Within r2SCAN, tetragonal Ba₅Ga in P4/mmm is found to have a density of 3.830 g/cm³, a mean distance to the nearest neighbour of 3.875 Å, a lattice constant a of 4.226 Å, a lattice constant c of 18.36 Å and a mean distance from the Ba site to its first shell of neighbours of 4.376 Å.